Calculated properties

formula & symmetry & case & functional & remark & result \\
\hline
potassium magnesium hafnium sulfide K$_{2}$MgHfS$_{4}$ & P2/m, monoclinic & - & r2SCAN shifted to the HSE06 gap & - & n(589 nm) at 32° from c 2.26; RI at 589 nm (vibration direction 15° from a) 2.45; n$_{b}$(589 nm) 2.51 \\
thulium platinum silicide TmPt$_{2}$Si$_{2}$ & I4/mmm, tetragonal & - & r2SCAN & elastically unstable & mass density 12.2 g/cm^3 \\
KB$_{5}$O$_{7}$(OH)$_{2}$·H$_{2}$O & P2$_{1}$/c, monoclinic & - & r2SCAN+rVV10 & - & effective mass of electrons 0.57 m0 \\
La-Co-Ni compound La$_{5}$Co$_{2}$Ni & I4/mcm, tetragonal & - & r2SCAN + SOC & - & Co orbital magnetic moment (spin quantization axis along c) 0.061 Bohr magnetons; m$_{L}$(Co) with spins along the a direction 0.062 Bohr magnetons \\
MgHgO2 & R-3m & -1.2% uniaxial strain along [0001] & SevenNet-0 (machine-learned potential) & - & V/N 14 Å^3/atom \\
barium rhodium palladium antimonide BaRhPdSb$_{2}$ & P4/nmm, tetragonal & - & r2SCAN & - & color coordinate L* 70; a* (CIELAB colour) 4; color parameter b* 17; metric chroma C*$_{ab}$ 17 \\
Rb2Np3HfO12 & R-3m & - & r2SCAN+U & - & ΔE$_{f}$ -3.0 eV per atom \\
MnFeZn2 & Cmmm & - & r2SCAN & - & Zn-site V$_{zz}$ -3.91 ×10²¹ V/m²; η of the EFG at Zn 0.04; magnitude of the Zn quadrupole coupling constant 11.5 MHz; highest-frequency Zn NQR line 3.46 MHz \\
ScAl$_{3}$ (110)/CdTe (110) interface & - & - & r2SCAN+rVV10 & - & shortest distance across the interface 2.62 Å; interfacial dipole shift -0.87 eV \\
sodium vanadium sulfide Na$_{5}$VS$_{4}$ & P2$_{1}$/m, monoclinic & - & HSE06 & - & ΔE$_{f}$ -1.2 eV per atom \\
Zr-Ti-Zn compound Zr$_{2}$TiZn$_{3}$ & P4/mmm, tetragonal & - & PBEsol & - & compression modulus 121 GPa \\
aluminum selenide Al$_{2}$Se$_{5}$ & C2/m, monoclinic & electrons as charge carriers & r2SCAN + SOC & - & largest ratio of power factor to scattering time at room temperature 12 ×10¹⁰ W/(m K² s); largest ratio of power factor to scattering time at 600 K 26 ×10¹⁰ W/(m K² s); largest ratio of power factor to scattering time at 900 K 33 ×10¹⁰ W/(m K² s) \\
titanium gallium antimonide Ti$_{4}$GaSb & P4/mcc, tetragonal & - & r2SCAN & - & V/N 18 Å^3/atom \\
yttrium platinum gold germanide Y$_{2}$Pt$_{4}$AuGe$_{3}$ & P-4m2, tetragonal & - & r2SCAN & - & Im ε$_{inter}$ at ħω = 3 eV 12; Im ε$_{inter}$ at ħω = 5 eV 7.8 \\
NbPtNi4 & F-43m & - & PBEsol & - & average DOS within approximately ±0.4 eV of the Fermi level 0.905 states/eV per atom \\
beta-AgCuPO$_{4}$(010) surface & - & AgCuO$_{2}$-terminated, with O beneath, from the bulk band edges & HSE06 & - & E$_{vac}$ − E$_{VBM}$ 7.8 eV \\
rubidium potassium barium bromide Rb$_{2}$K$_{3}$BaBr$_{6}$ & C2/m, monoclinic & - & r2SCAN+rVV10 & - & Rb-site V$_{zz}$ 1.68 ×10²¹ V/m²; η of the EFG at Rb 0.88; magnitude of the Rb quadrupole coupling constant 5.43 MHz; highest-frequency Rb NQR line 3.05 MHz; Ba-site V$_{zz}$ -1.82 ×10²¹ V/m²; η of the EFG at Ba 0.39 \\
Ca2HfPt4Si3 & P-4m2 & - & r2SCAN & - & mean atoms-in-molecules (AIM) charge on Ca 1.43 e; mean atoms-in-molecules (AIM) charge on Hf 1.67 e; mean atoms-in-molecules (AIM) charge on Pt -1.57 e; mean atoms-in-molecules (AIM) charge on Si 0.57 e \\
calcium iridium nitride CaIrN & P4$_{2}$/mmc, tetragonal & - & r2SCAN & - & DOS at the Fermi level 0.29 per eV per atom \\
Nb$_{2}$MoS$_{2}$Se$_{4}$ & P3m1, trigonal & under uniaxial strain of +2.4% in the [11-20] direction & MS-PBEl & - & average DOS within approximately ±0.2 eV of the Fermi level 0.570 states/eV per atom \\
AgSO3F & P21 & interstitial F & r2SCAN with HSE06 band edges & further charges may be stable & unpaired-electron count n$_{unp}$ at a net charge of 0 1; unpaired-electron count n$_{unp}$ at a net charge of -1 0.00 \\
copper mercury aluminum sulfide CuHg$_{2}$AlS$_{4}$ & I-4, tetragonal & for T = 300 K & r2SCAN & - & phonon frequency at which cumulative κ$_{lat}$ reaches 50% of the total 21 1/cm; phonon frequency at which cumulative κ$_{lat}$ reaches 90% of the total 83 1/cm \\
Ba-Ir-In compound BaIrIn$_{2}$ & Cmcm, orthorhombic & (001)-plane biaxial strain: -1% & r2SCAN & - & average DOS within approximately ±0.2 eV of the Fermi level 0.468 states/eV per atom \\
C15 NbCr$_{2}$ & - & - & BEEF-vdW & - & magnetization M 0.0 Bohr magnetons per atom \\